At the GGA-PBEsol level, NiGe2 [Fm-3m] shows a B0 of 124 GPa.
At the r2SCAN meta-GGA level, Pt3CuB [C2/m] shows an elastic stiffness C44 of 33.9 GPa, an elastic stiffness C55 of 39.4 GPa, an elastic stiffness C66 of 76.1 GPa, an elastic stiffness C15 of -5.2 GPa, an elastic stiffness C25 of 8.2 GPa and an elastic stiffness C35 of -10.2 GPa.
At the HSE06 hybrid DFT level, Li3AmS3 [R-3] shows a calculated bandgap energy of 1.67 eV.
According to r2SCAN+rVV10, Sn2GeF8 [C2/m] has a Ge 4p orbital occupancy per atom of 0.7, a Ge 4p-band center vs. VBM (occupied states) of -6.16 eV, a F 2p orbital occupancy per atom of 5.6 and a F 2p-band center vs. VBM (occupied states) of -4.07 eV.
According to r2SCAN meta-GGA, GaAlO3 [Pna2_1] (remark: signs depend on the cell's orientation) has an ionic contribution to the Pockels coefficient r23 of -0.77 pm/V, an ionic contribution to the Pockels coefficient r33 of -0.57 pm/V, an ionic contribution to the Pockels coefficient r42 of -0.09 pm/V, an ionic contribution to the Pockels coefficient r13 of -0.14 pm/V and an ionic contribution to the Pockels coefficient r51 of 0.05 pm/V.
According to r2SCAN+rVV10, Ba12RhAu5 [C2/m] has a mean Bader charge on barium atoms of 0.82 e, a mean Bader charge on rhodium atoms of -1.89 e and a mean Bader charge on gold atoms of -1.59 e.
At the r2SCAN meta-GGA level, Au7Zn2Al [C2/c] shows a Bader volume averaged over Au sites of 19.7 Å3, a Bader volume averaged over Zn sites of 11.1 Å3 and a Bader volume averaged over Al sites of 6.1 Å3.
At the r2SCAN meta-GGA level, Cs3Mo2O7Br [P63/mmc] shows an energy above the ground-state hull of 0.0 meV/atom, an E_coh per atom of 4.88 eV/atom and a density ρ of 4.37 g cm⁻³.
At the r2SCAN+U level, Sr2Cu(PO4)2 [C2/m] shows an atomic volume of 14.2 A^3/atom.
At the r2SCAN meta-GGA level, ZrAu2Zn [Fm-3m] shows a reflectance at 450 nm of 45 %, a reflectance at 550 nm of 47 %, a reflectance at 633 nm of 47 % and a reflectance at 650 nm of 48 %.
At the r2SCAN with HSE06 band edges level, Sr on the Ca site in Sr3CaO4 [Cmmm] (in the growth that favours it most) (remark: Its formation energy is below zero at every Fermi level, so either the crystal takes up this defect in bulk, or a competing phase that would limit it isn't listed) shows a defect formation energy at mid-gap of -0.18 eV.
According to r2SCAN meta-GGA, B2 MgAg has a Re εr at 633 nm wavelength of -8.5 and a dielectric loss factor ε″ at 633 nm wavelength of 18.
At the r2SCAN and r2SCAN+rVV10 level, Ag4ZrSe4 [I-42m] shows a total (electronic + ionic) dielectric constant of 8.6.
At the HSE06 hybrid DFT level, K2PbCl4F2 [C2/m] shows a calculated bandgap energy of 3.00 eV.
At the r2SCAN+rVV10 level, C12H12Cl3FN4O3S [P1] shows a Bader volume averaged over C sites of 8.7 Å3, a Bader volume averaged over H sites of 4.7 Å3, a Bader volume averaged over O sites of 18.5 Å3, a Bader volume averaged over N sites of 15.3 Å3, a Bader volume averaged over S sites of 5.2 Å3 and a Bader volume averaged over Cl sites of 29.2 Å3.
At the mTASK level, Na2AcLaSe4 [P2/m] shows a directionally averaged hole effective mass (harmonic mean) of 1.638 m₀.